Computed values

| Formula | Symmetry | Theory | Electron effective mass along the b axis [m_e] | Effective mass of electrons along the crystallographic c axis [m_e] | Electron m* (∥ a) [m_e] |
|---|---|---|---|---|---|
| BeGaVO4 | Cmcm | r²SCAN+U | 6.8 | 12 | 12 |